| formula | symmetry | system | theory | remark | result | lab value |
|---|---|---|---|---|---|---|
| AlB2-type YB2 | P6/mmm | - | r2SCAN | - | E_f -0.64 eV atom⁻¹ | - |
| europium tantalum oxide (EuTa7O19) | P321, No. 150 | - | HSE06 | - | computed Eg (direct) 2.07 eV | - |
| coesite (silica) | - | (1 1 1)-oriented surface | r2SCAN | - | surface energy per unit area 1.94 J/m^2 | SiO2 (phase not stated): mean surface energy 0.307 J/m² (silica) |
| Ba4MgSn3O12 | Im-3m | - | r2SCAN | - | imaginary part of the interband dielectric function at 0.5 eV 6.6; imaginary part of the interband dielectric function at 0.75 eV 3.7; imaginary part of the interband dielectric function at 1 eV 2.8; imaginary part of the interband dielectric function at 1.25 eV 0.88; imaginary part of the interband dielectric function at 1.5 eV 0.95; imaginary part of the interband dielectric function at 2 eV 0.28 | - |
| BiHgSbS4 | C2/m | - | HSE06 | - | computed Eg (direct) 1.68 eV; computed band gap with SOC 1.44 eV; computed lowest direct bandgap including spin-orbit interaction 1.44 eV | - |
| silver arsenate | P-43n, No. 218 | - | r²SCAN+SOC | The undoped crystal's own electrons and holes change the coefficient by 10 μV/K or more up to 10²⁰ per cm³ at 300 K, up to 10²⁰ at 600 K and up to 10²¹ at 900 K, and the second set's often at heavier doping and lower temperature too. Those values, of which some even have their sign reversed, hang on the gap, and on giving electrons and holes the same relaxation time. r2SCAN usually makes a gap too narrow. HSE06 gives these bands a gap of 1.23 eV | 300 K conductivity-to-relaxation-time ratio (undoped) 0.59 ×10¹⁸ per Ω m s; 600 K conductivity-to-relaxation-time ratio (undoped) 2.8 ×10¹⁸ per Ω m s; 900 K conductivity-to-relaxation-time ratio (undoped) 6.0 ×10¹⁸ per Ω m s | - |
| C14H28CoN2O12 | P-1, No. 2 | - | r²SCAN+U+rVV10 | - | electron effective mass mn* (density of states) 6.2 m_0; conduction band effective density of states Nc at 300 K 3.9e+20 cm⁻³; E(next same-spin CB) − E(lowest CB) 1.13 eV; energy offset to the CBM of the other spin channel 0.02 eV; effective mass of holes 19 m_0; hole DOS mass mdh 6.1 m_0 | - |
| copper hafnium sulfide (Cu2HfS3) | C2/m, No. 12 | - | HSE06 | - | computed Eg (direct) 1.61 eV; computed band gap with SOC 1.57 eV; computed lowest direct bandgap including spin-orbit interaction 1.61 eV | - |
| yttrium iridium carbide (Y3IrC4) | Immm, No. 71 | - | r2SCAN | - | unscreened plasma frequency 3.49 eV; rms band velocity at the Fermi level 4.44 ×10⁵ m/s; ρ0λ product 18.8 ×10⁻¹⁶ Ω m²; lowest plasma frequency ωp 2.02 eV; plasma frequency along the direction where it is highest 4.46 eV; resistivity–mean free path product along the best axis 10.9 ×10⁻¹⁶ Ω m² | - |
| Ba-Ag-Al compound BaAg5Al2 | Immm, No. 71 | - | r2SCAN | - | imaginary part of the interband dielectric function at 0.5 eV 74; imaginary part of the interband dielectric function at 0.75 eV 52; imaginary part of the interband dielectric function at 1 eV 43; imaginary part of the interband dielectric function at 1.25 eV 30; imaginary part of the interband dielectric function at 1.5 eV 19; imaginary part of the interband dielectric function at 2 eV 9.6 | - |
| LiIn(CN2)2 | Pbcn | - | r2SCAN | - | electron effective mass mn* (density of states) 3.2 m_0; conduction band effective density of states Nc at 300 K 1.5e+20 cm⁻³; energy separation between the two lowest conduction bands 0.00 eV; effective mass of holes 1.5 m_0; hole DOS mass mdh 7.3 m_0; valence-band effective DOS at 300 K 4.9e+20 cm⁻³ | - |
| Rh3Te2 | Cmcm | (100) surface, ending in Rh3Te2 over Rh3Te2 | r2SCAN | - | direction-averaged surface stress (tensile positive) 0.5 N/m | - |
| Ti-Mn-Co compound Ti4Mn3Co | Pmmm, No. 47 | - | r2SCAN | - | imaginary part of the interband dielectric function at 0.5 eV 65; imaginary part of the interband dielectric function at 0.75 eV 39; imaginary part of the interband dielectric function at 1 eV 27; imaginary part of the interband dielectric function at 1.25 eV 21; imaginary part of the interband dielectric function at 1.5 eV 20; imaginary part of the interband dielectric function at 2 eV 18 | - |
| Sc-Ni-Ag compound Sc2NiAg | P4/mmm, No. 123 | - | HSE06 | - | θD from elastic constants 322.8 K | - |
| Ge2Bi2S5 | - | two-dimensional structure, on the lattice of Ge2Bi2Se5 | HSE06 | - | computed electronic band gap 0.84 eV | - |
| silver mercury gallium sulfide (AgHg2GaS4) | I-42m, No. 121 | - | revM06 | - | computed largest eigenvalue gap in the neighborhood of the Fermi level 2.641 eV; computed energy of the lowest unoccupied state relative to the highest occupied state 2.641 eV | - |
| Cs2TeOF4 | Cmcm, No. 63 | - | r2SCAN | - | ⟨q_Bader⟩(Cs) 0.92 e; ⟨q_Bader⟩(Te) 2.53 e; ⟨q_Bader⟩(O) -1.21 e; ⟨q_Bader⟩(F) -0.79 e | - |
| GaP0.378Sb0.622 | F-43m, No. 216 | statistically disordered mixed crystal | HSE06 | - | computed band gap with SOC 0.99 eV; computed bowing constant of the band gap 2.08 eV | - |
| CaThI2Br4 | C2 | - | HSE06+D3(BJ) | - | V/N 36.8 Å^3/atom | - |
| inverse spinel nickel aluminate | P4122, No. 91 | - | r²SCAN+U | - | electron effective mass along c 2.4 m_0 | - |
| CuSnAsS4 | Imma, No. 74 | - | r2SCAN | - | average volume of copper atoms by Bader partitioning 14.2 Å3; average volume of tin atoms by Bader partitioning 14.9 Å3; average volume of arsenic atoms by Bader partitioning 15.4 Å3; average volume of sulfur atoms by Bader partitioning 24.3 Å3 | - |
| Ca3SnF2 | Cmcm | - | r2SCAN | - | first-neighbor distance r(Ca–F) 2.28 Å; first-neighbor distance r(Ca–Sn) 3.33 Å | - |
| dysprosium manganite | P63cm, No. 185 | - | r²SCAN+U | - | number of electrons in occupied 5d states per Dy atom 1.2; occupied Dy 5d band center relative to the valence band maximum -3.26 eV; number of electrons in occupied 3d states per Mn atom 4.9; occupied Mn 3d band center relative to the valence band maximum -3.14 eV; number of electrons in occupied 2p states per O atom 5.0; occupied O 2p band center relative to the valence band maximum -2.67 eV | - |
| manganese nitride (Mn3N) | P6322, No. 182 | - | PET-OMat-S (machine-learned potential) | not the ground state | lowest zone-center optical phonon frequency (negative if imaginary) 134.1 cm⁻¹ | - |